Computed values

With r²SCAN, we obtain for Mg3RhGa3 (C2/m) a R(450 nm) of 64 %, a R(550 nm) of 63 %, a R(633 nm) of 66 % and a R(650 nm) of 67 %.

With r²SCAN, we obtain for Ba2MgHfSe5 (#36) a r2SCAN gap without SOC of 1.20 eV.

Calculations on zinc metaarsenite (#135) with r²SCAN yield a splitting of the top two valence bands of 0.00 eV.

With r²SCAN, we obtain for cesium hexafluorostannate (#164) a static εr of 6.3.

With r2SCAN + SOC, we obtain for Ba5Sn3 (#140) (remark: The undoped crystal's own electrons and holes change the coefficient by 10 μV/K or more up to 10²⁰ per cm³ at 300 K, up to 10²⁰ at 600 K and up to 10²¹ at 900 K, and the second set's often at heavier doping and lower temperature too. Those values hang on the overlap, and on giving electrons and holes the same relaxation time. r2SCAN can close a real gap. HSE06 gives these bands no gap) an undoped conductivity σ divided by scattering time τ at 300 K of 13 ×10¹⁸ per Ω m s, an undoped conductivity σ divided by scattering time τ at 600 K of 17 ×10¹⁸ per Ω m s and an undoped conductivity σ divided by scattering time τ at 900 K of 21 ×10¹⁸ per Ω m s.

With r2SCAN+rVV10, we obtain for R-3m KDyS2(10-14) on P63/mmc MoSe2(0001) a work of separation of 0.336 J/m^2, a minimum atom–atom distance between film and substrate of 3.44 Å and an interface dipole Δ of -0.233 eV.

Calculations on orthorhombic Ge2ON2(010)/cubic PbSe(100) with r2SCAN+rVV10 with HSE06 band edges yield a hole barrier from Ge2ON2 into PbSe of -2.05 eV.

Calculations on n-type carriers in Mg2CdZn2S5 (#119) with HSE06 + SOC yield a maximum PF/τ at 300 K of 1.9 ×10¹⁰ W/(m K² s), a maximum PF/τ at 600 K of 5.3 ×10¹⁰ W/(m K² s) and a maximum PF/τ at 900 K of 9.0 ×10¹⁰ W/(m K² s).

Calculations on CsLaIr4Ge2Si2 (#99) with r²SCAN yield a shear modulus μ of 28 GPa and an E-modulus of 74 GPa.

With r²SCAN, we obtain for the (001) surface of K2TeOF4 (Cmcm) (ending in 2 F over K2TeO, from the bulk band edges) a surface ionization energy of 7.21 eV.

With r²SCAN, we obtain for CaBi4O9 (#13) an average on-site force constant of Ca of 112 N/m, an average on-site force constant of Bi of 296 N/m and an average on-site force constant of O of 151 N/m.

Calculations on Mg3Ni20B6 (#225) with r²SCAN yield a Re(ε) at 633 nm of -8.4 and an absorptive part ε2 of the complex permittivity for 633 nm light of 17.